Calculations on AcPuO5 (Immm) with r2SCAN meta-GGA yield an electron DOS mass m_de of 5.3 m_e, an effective density of states at the conduction band edge at 300 K of 3.1e+20 per cm³, an energy of the next same-spin conduction band above the lowest conduction band of 0.19 eV, an effective mass (holes) of 2.0 m_e, a hole DOS mass m_dh of 2.9 m_e and a valence band effective density of states N_v at 300 K of 1.2e+20 per cm³.
Calculations on C11H21AuCl4N2 (Cmc21) with r²SCAN+rVV10 yield an electron DOS mass m_de of 4.0 m_e, an effective density of states at the conduction band edge at 300 K of 2e+20 per cm³, a gap to the next-higher conduction band of 0.25 eV, an effective mass (holes) of 2.1 m_e, a hole DOS mass m_dh of 4.4 m_e and a valence band effective density of states N_v at 300 K of 2.3e+20 per cm³.
With r2SCAN meta-GGA, we obtain for CaAuScS3 (Cmcm) an electron DOS mass m_de of 0.68 m_e, an effective density of states at the conduction band edge at 300 K of 1.4e+19 per cm³, a gap to the next-higher conduction band of 0.29 eV, an effective mass (holes) of 0.65 m_e, a hole DOS mass m_dh of 0.72 m_e and a valence band effective density of states N_v at 300 K of 1.5e+19 per cm³.
With r2SCAN meta-GGA, we obtain for Tl3SrZn2F9 (P-3m1) an electron DOS mass m_de of 1.2 m_e, an effective density of states at the conduction band edge at 300 K of 3.1e+19 per cm³, a gap to the next-higher conduction band of 0.83 eV, an effective mass (holes) of 3.2 m_e, a hole DOS mass m_dh of 5.7 m_e and a valence band effective density of states N_v at 300 K of 3.4e+20 per cm³.
With r2SCAN meta-GGA, we obtain for AcSbO2Se (Cmcm) an electron DOS mass m_de of 0.77 m_e, an effective density of states at the conduction band edge at 300 K of 1.7e+19 per cm³, a gap to the next-higher conduction band of 0.81 eV, an effective mass (holes) of 1.1 m_e, a hole DOS mass m_dh of 6.3 m_e and a valence band effective density of states N_v at 300 K of 3.9e+20 per cm³.
Calculations on Rb2Pb(OH)6 (R-3) with r2SCAN meta-GGA yield an electron DOS mass m_de of 0.51 m_e, an effective density of states at the conduction band edge at 300 K of 9.3e+18 per cm³, a gap to the next-higher conduction band of 4.25 eV, an effective mass (holes) of 5.8 m_e, a hole DOS mass m_dh of 15 m_e and a valence band effective density of states N_v at 300 K of 1.5e+21 per cm³.
Calculations on UBrF2 (Cmcm) with r²SCAN+U yield an electron DOS mass m_de of 3.7 m_e, an effective density of states at the conduction band edge at 300 K of 1.8e+20 per cm³, an energy of the next same-spin conduction band above the lowest conduction band of 0.00 eV, an absolute energy difference between the majority- and minority-spin conduction band edges of 0.78 eV, an effective mass (holes) of 27 m_e and a hole DOS mass m_dh of 21 m_e.
Calculations on NaClO4·H2O (C2/c) with r2SCAN meta-GGA yield an electron DOS mass m_de of 0.59 m_e, an effective density of states at the conduction band edge at 300 K of 1.1e+19 per cm³, a gap to the next-higher conduction band of 1.02 eV, an effective mass (holes) of 8.2 m_e, a hole DOS mass m_dh of 12 m_e and a valence band effective density of states N_v at 300 K of 1e+21 per cm³.